Computed values

Compound, Space group, Case, Theory, Result, measured
Ga2Ba2KF11, I4/mmm, -, r2SCAN, 3p orbital population per K atom (occupied states) 6.0; band center ε_3p − E_VBM of occupied K states -9.27 eV; 5p orbital population per Ba atom (occupied states) 5.9; band center ε_5p − E_VBM of occupied Ba states -8.17 eV; 4s orbital population per Ga atom (occupied states) 0.4; band center ε_4s − E_VBM of occupied Ga states -4.55 eV, -
La5Sb2Te2, Cmce, -, r2SCAN+rVV10, La 5d partial density of states at the Fermi level per eV per La atom 1.00; La 4f partial density of states at the Fermi level per eV per La atom 0.092; Sb 5s partial density of states at the Fermi level per eV per Sb atom 0.011; Sb 5p partial density of states at the Fermi level per eV per Sb atom 0.097; Te 5s partial density of states at the Fermi level per eV per Te atom 0.005; Te 5p partial density of states at the Fermi level per eV per Te atom 0.060, -
4H-ZnS, -, "uniaxial ε_[11-20] = +2%, ε_⊥ = 0", PET-MAD-S 1.6 (machine-learned potential), strain energy per atom 2.792 meV per atom; uniaxial stress σ (positive in tension) 2.312 GPa, -
Cs3Ag2MgBr9, P-3m1, -, HSE06, calculated band-gap energy 0.00 eV, -
Ba2AuGa, P21/m, -, r2SCAN, DOS at E_F 0.46 per eV per atom, -
AuAgZr6, I4/mmm, -, r2SCAN, shear modulus 46.8 GPa; elastic modulus (E) 123 GPa; transverse contraction ratio 0.31; crystallographic density D_x 8.20 g/cc; bulk modulus B 110 GPa; A_U 1.1, -
YCoP, P63/mmc, -, r2SCAN, first-neighbor distance r(Co–P) 2.21 Å; first-neighbor distance r(Y–Co) 2.95 Å; first-neighbor distance r(Y–P) 2.97 Å, -
BeCs2F4, Pnma, -, r2SCAN, √⟨u²⟩ per Cartesian component for Cs at 0 K 0.047 Å; √⟨u²⟩ per Cartesian component for Be at 0 K 0.066 Å; √⟨u²⟩ per Cartesian component for F at 0 K 0.076 Å, -
Y4Sb2AsSe, P2/m, -, r2SCAN+rVV10, "ε″ (interband, 3 eV) 10; ε″ (interband, 5 eV) 9.0", -
YCuTe2, P3m1, -, r2SCAN+rVV10 and r2SCAN, maximum longitudinal piezoelectric stress coefficient 0.30 C/m²; maximum longitudinal piezoelectric strain constant 3.9 pC/N; highest shear-mode piezoelectric charge coefficient 8.0 pC/N; hydrostatic charge coefficient d_h (absolute value) 2.8 pC/N; effective g_33 along the optimum direction 28.0 mV m/N; largest electromechanical coupling k_t² 0.7 %, -
CrAuS2, R-3m, -, r2SCAN, stiffness coefficient c11 113 GPa; stiffness coefficient c12 39.2 GPa; stiffness coefficient c13 66.7 GPa; stiffness coefficient c33 319 GPa; stiffness coefficient c44 16.3 GPa; stiffness coefficient c14 1.1 GPa, -
chalcopyrite GaCuSe2, -, "point defect Al(Ga), on 1 of 8 sublattice sites", r2SCAN, calculated maximum bandgap in the neighbourhood of the Fermi energy 0.652 eV; calculated energy gap between occupied and unoccupied states 0.652 eV, "undoped GaCuSe2 (chalcopyrite, I-42d): band gap = 1.7 eV"
La3Al2Ge4, C2/m, -, r2SCAN, principal component of the electric field gradient at the aluminum site -0.75 ×10²¹ V/m²; electric field gradient asymmetry η at the aluminum nucleus 0.68; size of the Al NMR quadrupolar coupling C_Q 2.66 MHz; frequency of the uppermost Al NQR line 0.740 MHz, -
Cu4Bi5S10, C2/m, -, r2SCAN, formation energy -0.36 eV atom⁻¹, -
WSrO4, Cmc2_1, -, HSE06, calculated minimum direct energy gap 4.05 eV, -
PdAg5Au2, Cm, -, r2SCAN, shear modulus 34.0 GPa; elastic modulus (E) 93.4 GPa; transverse contraction ratio 0.37; crystallographic density D_x 12.7 g/cc; bulk modulus B 123 GPa; A_U 0.36, -